| crystal | symmetry | functional | remark | result |
|---|---|---|---|---|
| film of tetragonal HfSiS(001) on tetragonal NbP(001) | - | r²SCAN+rVV10 | - | shortest distance across 2.41 Å |
| ThBr3Cl | C2/m | r²SCAN+rVV10 shifted to the HSE06 gap | - | refractive index at 589 nm (perpendicular to the ab plane) 2.03; refractive index at 589 nm (along a) 2.07; refractive index at 589 nm (along b) 2.08 |
| BaMg10Al2 | Fmmm | r2SCAN meta-GGA | - | plasma frequency 4.38 eV; rms Fermi velocity 6.91 ×10⁵ m/s; resistivity times mean free path 19.1 ×10⁻¹⁶ Ω m²; lowest plasma frequency 3.59 eV; highest plasma frequency 5.29 eV; resistivity times mean free path along best axis 14.6 ×10⁻¹⁶ Ω m² |
| NpCl5 (neptunium(V) chloride) | I4/m | r²SCAN+rVV10 | - | largest spin moment within a sphere 2.14 μB |
| LaZn2AlGe | P4/nmm | r2SCAN meta-GGA | - | elastic constant (C11) 149 GPa; elastic constant (C12) 35.5 GPa; elastic constant (C13) 58.2 GPa; elastic constant (C33) 137 GPa; elastic constant (C44) 58.1 GPa; elastic constant (C66) 54.3 GPa |
| Sc3CrO6 | R-3 | r²SCAN+U | - | highest phonon frequency 723 cm-1; highest longitudinal phonon frequency at gamma 721 cm-1; mean phonon frequency 390 cm-1; Debye temperature of the mean phonon frequency 748 K; widest phonon gap 12 cm-1; zero point energy 72.5 meV/atom |
| RbReF6 | Fm-3m | r2SCAN meta-GGA | - | magnetic moment 0.25 μB per atom |
| film of hexagonal Ti3Al(0001) on trigonal CaO2H2(0001) | - | r²SCAN+rVV10 | this method failed a lab check: work of separation | work of separation 0.703 J/m² |